1. Sc5Zn in C2/m, no. 12: r²SCAN largest sphere-integrated spin magnetic moment 0.31 μB
2. MnTa2Te4 in C2/m, no. 12: r²SCAN largest sphere-integrated spin magnetic moment 4.27 μB
3. CuBr2·4H2O in P21/c, no. 14: r²SCAN+U+rVV10 largest sphere-integrated spin magnetic moment 0.63 μB, energy of the most stable non-altermagnetic spin configuration with respect to the most stable altermagnetic one -3.2 meV per magnetic atom
4. ZrCo4Ga3 in R-3m, no. 166: r²SCAN largest sphere-integrated spin magnetic moment 1.06 μB
5. Y6PuO12 in R-3, no. 148: r²SCAN+U largest sphere-integrated spin magnetic moment 2.14 μB
6. Ag3CuF6 in P21/c: r²SCAN+U largest sphere-integrated spin magnetic moment 0.79 μB, avg. spin splitting (VBM − 1 eV to VBM) 0.011 eV, average spin splitting in the lowest 1 eV of unoccupied states 0.061 eV, energy of the most stable non-altermagnetic spin configuration with respect to the most stable altermagnetic one 4.7 meV per magnetic atom
7. SrCa2CoF8 in P2/m, no. 10: r²SCAN+U largest sphere-integrated spin magnetic moment 2.72 μB
8. CaFeSi2O6 hedenbergite: r²SCAN+U largest sphere-integrated spin magnetic moment 3.48 μB
9. CaLa3Bi2 in P-4m2, no. 115: r²SCAN+rVV10 largest sphere-integrated spin magnetic moment 0.19 μB
10. Cu2VO5 in Pnnm, no. 58: r²SCAN largest sphere-integrated spin magnetic moment 0.50 μB, energy of the most stable non-altermagnetic spin configuration with respect to the most stable altermagnetic one -43 meV per magnetic atom
11. FeBO3 in P63/mmc, no. 194: r²SCAN+U largest sphere-integrated spin magnetic moment 4.04 μB, energy of the most stable non-altermagnetic spin configuration with respect to the most stable altermagnetic one -16 meV per magnetic atom; vs observed: FeBO3 (R-3c): ordered moment 4.7 μB (for Fe, 77 K)
12. Ca3Fe2O5Br2 in I4/mmm: r²SCAN+U+rVV10 largest sphere-integrated spin magnetic moment 3.76 μB